r2SCAN+rVV10 run on Tl3CeCl7 in Cm finished: electric field gradient Vzz at Ce = 2.45 ×10²¹ V/m², EFG asymmetry (Ce) = 0.85
DFT (r2SCAN) run on Ca₄MgSr₁₅ in No. 123 finished: theoretical density = 2.41 g/cm^3
DFT (r2SCAN) run on Y2NiRhB2N2 in P-4m2 finished: electric field gradient Vzz at N = -0.70 ×10²¹ V/m², EFG asymmetry (N) = 0.48, modulus of the nitrogen nuclear quadrupole coupling e²Qq/h = 0.347 MHz, highest ν_NQR(N) = 0.302 MHz
DFT (r2SCAN) run on Sc2(SeO3)2(SeO4) in P21/c finished: √⟨u_a²⟩ of O at 298 K = 0.110 Å, RMS atomic displacement (O, b axis, 298 K) = 0.122 Å, √⟨u_c²⟩ of O at 298 K = 0.138 Å
GFN1-xTB (tight binding) run on As₂Ga₆P₃Sb in No. 8 finished: shear modulus (VRH average) = 32.60 GPa, Young's modulus E in the Hill approximation = 83.31 GPa, maximum phonon frequency at Γ (simulation cell) = 320.5 cm^-1, Voigt-Reuss-Hill Poisson ratio ν_VRH = 0.278, empirically estimated Vickers hardness = 4.923 GPa, polycrystalline longitudinal sound velocity = 4.836 km/s
DFT (r2SCAN) run on Al₈Fe₃Ir₄ in No. 221 finished: plasma frequency ωp = 2.82 eV, square root of the mean-square Fermi velocity = 3.53 ×10⁵ m/s, product of resistivity and mean free path = 22.7 ×10⁻¹⁶ Ω m²
DFT (r2SCAN) run on AuCrPd₄ in No. 47 finished: enthalpy of formation = -0.1 eV per atom
DFT (r2SCAN) run on AlTb₂ in No. 62 finished: electric field gradient Vzz at Al = -0.94 ×10²¹ V/m², EFG asymmetry (Al) = 0.54, modulus of the aluminum nuclear quadrupole coupling e²Qq/h = 3.33 MHz, highest ν_NQR(Al) = 0.950 MHz
r2SCAN+rVV10 run on Cs6VP4 in P63mc finished: D(EF) = 0.58 per eV per atom
hybrid DFT (HSE06) run on MoRu₉Ti₂ in No. 164 finished: average DOS within approximately ±0.4 eV of the Fermi level = 0.871 states/eV per atom
HSE06+D3 run on BrH₂O₂Sm in No. 11 finished: volume = 13 A^3/atom
N12 run on Ag₈Au₂InSn in No. 8 finished: average DOS within approximately ±0.4 eV of the Fermi level = 0.275 states/eV per atom, alloy formation enthalpy from the Amm2 parent compounds AuAg₄Sn and AuAg₄In = 0.044 meV/atom
DFT (r2SCAN) run on HfCu5Al7 in Imm2 finished: density of states at the Fermi level with spin-orbit coupling = 0.22 per eV per atom, cohesive energy with SOC = 4.20 eV per atom
DFT (r2SCAN) run on Co2GaB2 in Immm finished: G = 105 GPa, Young's modulus E = 268 GPa
r2SCAN+rVV10 run on CsI₄In₂Na in No. 10 finished: electron effective mass me* at 6° from c = 0.35 m0, effective electron mass in the b direction = 0.41 m0, electron mass in a direction 6° away from the perpendicular to the b–c plane = 0.96 m0
DFT (r2SCAN) run on CoDy₃GaSe₇ in No. 173, (101̄0) face, outermost layer a half layer of Co, subsurface Se, Se, Se, Dy, Dy, Se, GaSe, Dy, Se, Se, Se, Se, Dy, GaSe, Se, Dy, Dy, Se, Se, Se and 2 Co, from the bulk band edges (remark: 4f levels left out) finished: surface electron affinity = 4.8 eV